vanadium nitride (V4N) (Pm-3m, #221) by BLYP → volume of the unit cell (5 atoms) 62.79 Å³
Na2Be2PAs (P-6m2) by PET-OMat-S (machine-learned potential) → volume of the unit cell 109.1 Å³, number of atoms in the cell 6
indium telluride (In2Te3) (Pmmn, #59) by r2SCAN+rVV10 → volume of the unit cell 361.7 Å³, number of atoms in the cell 10, volume per atom 36.17 Å³
zirconium aluminum carbide (Zr5Al2C3) (R-3m, #166) by GGA-PBE → volume of the unit cell (hexagonal axes) 497.9 Å³, number of formula units Z 3
SnNbS2Se2 (C2/m, #12) by SCAN+rVV10 → volume of the unit cell (12 atoms) 283.9 Å³, volume per atom 23.66 Å³
Sn2GeGa5 (P3m1, #156) by PET-MAD-S 1.6 (machine-learned potential) → volume of the unit cell 191.2 Å³, number of atoms in the cell 8
rubidium copper fluoride (RbCuF4) (Cmcm, #63) by r2SCAN+rVV10 → volume of the unit cell 337.2 Å³, number of formula units Z 4, volume per atom 14.05 Å³
Hf3TiN4 (R-3m) by MACE-MPA-0 (machine-learned potential) → volume of the unit cell (hexagonal axes) 268.2 Å³, number of formula units Z 3, volume per atom 11.17 Å³
WC-type ZrS by r2SCAN+rVV10 → volume of the unit cell (2 atoms) 35.52 Å³
intermetallic Sc3Ir2In3 (P-62m, #189) by SevenNet-l3i5 (machine-learned potential) → volume of the unit cell (Z = 1) 161.6 Å³
bismuth gallium chromium oxide (BiGaCrO6) (P42nm, #102) by r2SCAN meta-GGA → volume of the unit cell 196.9 Å³, number of atoms in the cell 18
intermetallic LaMg2Al2 (I4/mmm, #139) by r2SCAN meta-GGA → volume of the unit cell 242.5 Å³, number of formula units Z 2, volume per atom 24.25 Å³
Ga4Al2N5P (Cm) by SevenNet-l3i5 (machine-learned potential) → volume of the unit cell 301.9 Å³, number of formula units Z 2
Ag2SnSeS2 (Cc) by r2SCAN meta-GGA → volume of the unit cell (Z = 4) 614.4 Å³
CaMg2As2 (P-3m1) by GGA-PBEsol → volume of the unit cell (Z = 1) 114.7 Å³
cesium gold chloride (Cs4AuCl3) (Pm-3m, #221) by GGA-PBEsol → volume of the unit cell (8 atoms) 335.2 Å³
scandium aluminum fluoride (Sc2AlF9) (P-3m1, #164) by DFT-LDA → volume of the unit cell (12 atoms) 169.6 Å³
lithium neptunium nitride (Li3NpN3) (Pm-3m, #221) by r2SCAN meta-GGA → volume of the unit cell (7 atoms) 80.29 Å³
intermetallic LuMg2La (Fm-3m, #225) by SevenNet-0 (machine-learned potential) → volume of the unit cell (16 atoms) 454.6 Å³
intermetallic BaCd5 (P6/mmm, #191) by GGA-PBEsol → volume of the unit cell 151.8 Å³, number of atoms in the cell 6
calcium cobalt oxide (Ca2CoO4) (Immm, #71) by r2SCAN+U → volume of the unit cell 159.2 Å³, number of atoms in the cell 14, volume per atom 11.37 Å³
lead cadmium tin telluride (Pb2CdSnTe4) (R-3m, #166) by BEEF-vdW → volume of the unit cell (hexagonal axes) 818.2 Å³, number of formula units Z 3
barium strontium iridium oxide (BaSrIrO4) (I4mm, #107) by GGA-PBEsol → volume of the unit cell 202.3 Å³, number of atoms in the cell 14
Bi4Rh4SeS3 (R3, #146) by GGA-PBEsol → volume of the unit cell (hexagonal axes) 701.4 Å³, number of formula units Z 3